Calculated properties

crystal; symmetry; case; theory; result
NiAs-type PtSn; P63/mmc; -; HSE06; lowest zone-centre optic mode frequency (negative when imaginary) 78.08 cm^-1
ZnCaK2STe2; Cm, No. 8; -; r²SCAN; "lowest zone-centre optic mode frequency (negative when imaginary) 62.13 cm^-1; ⟨ε∞⟩ 4.408; orientationally averaged refractive index in the long-wavelength limit 2.099"
Mg4GaSn; P4/mmm; -; rVV10; lowest zone-centre optic mode frequency (negative when imaginary) 80.54 cm^-1
Mg3Zn2S3Se2; R3m; at 1 GPa; PBEsol; "lowest zone-centre optic mode frequency (negative when imaginary) 31.24 cm^-1; ⟨ε∞⟩ 5.264; orientationally averaged refractive index in the long-wavelength limit 2.294; birefringence Δn (ne − no) -0.079"